Computed values

formula  symmetry  theory  remark  result
GeSi₇  No. 121  r²SCAN+rVV10  -  unit cell volume 325.1 Å³; number of atoms in the cell 16
CdZnBa₂  No. 123  mBEEF  -  unit cell volume 148.6 Å³; number of formula units Z 1
MoGeHf  No. 107  DFT-PBEsol  -  unit cell volume 101.2 Å³; number of atoms in the cell 6
Ag₂SbSe₃  No. 62  r²SCAN+rVV10  -  unit cell volume (Z = 4) 541.0 Å³
InAu₆Ag₂  No. 12  DFT-r2SCAN  -  unit cell volume 321.3 Å³; number of atoms in the cell 18
CdGePAs  I212121  DFT-HSE06  -  unit cell volume 381.8 Å³; number of atoms in the cell 16; volume per atom 23.86 Å³
VSc₃O₆  No. 148  r²SCAN+U  -  unit cell volume (hexagonal axes) 690.0 Å³; number of atoms in the cell 60; volume per atom 11.50 Å³
FeRh₄  No. 87  DFT-r2SCAN  not the ground state  unit cell volume 135.5 Å³; number of formula units Z 2; volume per atom 13.55 Å³
zinc-blende CuBr  -  DFT-PBEsol  -  unit cell volume (8 atoms) 174.6 Å³; volume per atom 21.82 Å³
Si₂Te  No. 63  r²SCAN+U+rVV10  -  unit cell volume (Z = 4) 310.8 Å³; volume per atom 25.90 Å³
Ga₂MgSiN₄  No. 148  DFT-r2SCAN  -  unit cell volume (hexagonal axes, Z = 18) 2343 Å³; volume per atom 16.27 Å³
eta-AuSn4  Ccce  DFT-r2SCAN  -  unit cell volume 510.1 Å³; number of formula units Z 4
W₂Ni₂Si₃Ge  No. 99  MACE-MPA-0 (machine-learned potential)  -  unit cell volume (8 atoms) 105.6 Å³
TaInS₂  No. 187  r²SCAN+rVV10  -  unit cell volume (Z = 1) 82.12 Å³
ZnMg₃O₄  No. 221  DFT-r2SCAN  -  unit cell volume 75.30 Å³; number of formula units Z 1
AlCuMg₂S₄  No. 121  DFT-HSE06  -  unit cell volume 328.7 Å³; number of formula units Z 2
KCsGe₂Sb₂  No. 156  DFT-r2SCAN  -  unit cell volume 206.1 Å³; number of atoms in the cell 6; volume per atom 34.34 Å³
B-type Y₂O₃  -  DFT-PBEsol  -  unit cell volume (30 atoms) 404.5 Å³
Ir  No. 139  GFN1-xTB (tight binding)  -  unit cell volume (2 atoms) 31.08 Å³; volume per atom 15.54 Å³
Pb3S2Se  P-3m1  PET-OMat-S (machine-learned potential)  -  unit cell volume (Z = 1) 168.1 Å³
YRu4As10P2  P1  DFT-PBEsol  -  unit cell volume 297.3 Å³; number of formula units Z 1; volume per atom 17.49 Å³
Au₂CaS₂  No. 141  DFT-HSE06  -  unit cell volume (Z = 4) 454.6 Å³
LuRb₃Ge₃O₉  No. 194  DFT-r2SCAN  -  unit cell volume 606.1 Å³; number of atoms in the cell 32
ZnCdSSe  No. 160  Stillinger-Weber (force field)  -  unit cell volume (hexagonal axes) 285.9 Å³; number of formula units Z 3
NiAg5In4  C2/m  r²SCAN+rVV10  -  unit cell volume 403.6 Å³; number of atoms in the cell 20
SrCaMoTe4  P2/m  DFT-r2SCAN  -  unit cell volume (Z = 8) 1810 Å³; volume per atom 32.33 Å³
ZrMnSi  Pnma  DFT-r2SCAN  -  unit cell volume (12 atoms) 189.8 Å³; volume per atom 15.82 Å³
GaMoNb₄  No. 124  OFR2  -  unit cell volume (12 atoms) 209.1 Å³
Mg₃Ca₃Te₂O₁₂  No. 230  DFT-r2SCAN  -  unit cell volume 2008 Å³; number of atoms in the cell 160
Fe₈Nb₃Zr  No. 156  DFT-r2SCAN  -  unit cell volume 168.4 Å³; number of formula units Z 1
Al₂Co₂RhRuTa₂  No. 115  DFT-PBEsol  -  unit cell volume 109.9 Å³; number of formula units Z 1
InFeMg₃N₄  No. 14  DFT-r2SCAN  -  unit cell volume 441.7 Å³; number of formula units Z 4